{"formula": "orthorhombic Na3PO4", "sg": "Pmn21, #31", "xc": "r2SCAN meta-GGA", "conventional cell volume (Z = 2) [Å³]": 216.8}
{"formula": "tetragonal YMg4S5", "sg": "I4/mmm, #139", "xc": "r2SCAN meta-GGA", "conventional cell volume (Z = 2) [Å³]": 372.2}
{"formula": "InGa4As5", "sg": "Imm2", "xc": "DFT (PBEsol)", "conventional cell volume [Å³]": 473.7, "number of formula units Z": 2}
{"formula": "rhombohedral Ga2Ge3Bi5", "sg": "R-3m, #166", "xc": "r²SCAN+rVV10", "conventional cell volume (hexagonal axes, Z = 6) [Å³]": 1832, "volume per atom [Å³]": 30.54}